DFT results

- Ta (Im-3m), (211) surface: r2SCAN meta-GGA work function 3.94 eV [lab value: work function = 4.352 eV (bcc, single crystal, (211) face)]
- NiIn2 (Fm-3m, #225): r2SCAN meta-GGA volume 19.6 Å³ per atom
- kesterite Cu2BeSnSe4, Sn-on-Cu antisite defect (Sn_Cu), 2c lattice site at (0, 0.5, 0.25) in reduced coordinates: r2SCAN with HSE06 band edges (remark: further charges may be stable) zero phonon line (electron capture at charge +2) 0.83 eV, relaxation energy (electron capture at charge +2) 0.33 eV, mean phonon energy (electron capture at charge +2) 22 meV, lower bound on the Huang Rhys factor (electron capture at charge +2) 14.8, classical barrier to nonradiative capture (electron capture at charge +2) 0.19 eV, emission peak if radiative (electron capture at charge +2) 0.50 eV
- Na2TlCrF8 (Cmmm, #65): r2SCAN+U energy of formation -2.71 eV per atom
- In3GaAlN5 (R3m, #160): PET-MAD-S 1.6 (machine-learned potential) lowest optical phonon at the zone centre (negative if imaginary) 59.75 cm⁻¹
- C6H8BaO10S2 (P-1): r2SCAN+rVV10 gap slope with pressure -59.2 meV/GPa, computed gap slope with log volume 2.08 eV, computed least direct gap slope with log volume 1.69 eV, hydrostatic bulk modulus 35.1 GPa
- LaY4Sb5 (Immm): r2SCAN+rVV10 states at the Fermi level 0.11 per eV per atom
- NbSiAs (P4/nmm, #129): PBEsol with the coupling to phonons Sommerfeld coefficient γ 1.51 mJ/(mol K²)